First-principles data

Crystal, Symmetry, Method, Unit-cell volume (12 atoms) [Å³]
AgAs2, "P21/c, #14", r2SCAN+D3(BJ), 267.9